DFT results

Formula, Space group, Functional, Conduction-band spin splitting [meV]
WMoTe3Se, #156, r²SCAN with spin–orbit coupling, 17